Within r²SCAN+U, at the excited state's structure, LaOBr [P4/nmm] is found to have a depth of the Ce³⁺ 5d level below the conduction band minimum of 0.41 eV.